DFT results

- Na2BaVTe4 (P-421c): r2SCAN volumetric mass density 4.70 g cm⁻³, formation energy with respect to competing phases 91 meV atom⁻¹, cohesive energy 3.31 eV per atom, density of states at the Fermi level 0.15 per eV per atom
- vacancy-ordered double perovskite rubidium hexabromostannate (Fm-3m): HSE06@PBE calculated band-gap energy 2.30 eV